DFT results

RbIBrF [R3m, #160] was studied in r²SCAN+rVV10 shifted to the HSE06 gap, where its n(0) equals 1.73, its optical dielectric constant equals 3.00, its index of refraction at 589 nm equals 1.78, its long-wavelength birefringence equals 0.493, its double refraction for 589 nm light equals 0.562 and its Abbe number equals 20. Within r²SCAN shifted to the HSE06 gap, CmP3O9·3H2O [P-6] is found to have a n(0) of 1.58, an optical dielectric constant of 2.51, an index of refraction at 589 nm of 1.60, a long-wavelength birefringence of 0.050, a double refraction for 589 nm light of 0.052 and an Abbe number of 84.